{"formula": "C1 Si1", "case": "diffusion of interstitial Cu, 3C, 1+ charge state", "xc": "CCSD(T) embedded in RPA+", "remark": "The region's orbitals weren't clearly set apart from the rest in both structures, so the two regions may not be alike; this method missed its lab check", "three-dimensional diffusion barrier [eV]": 1.90}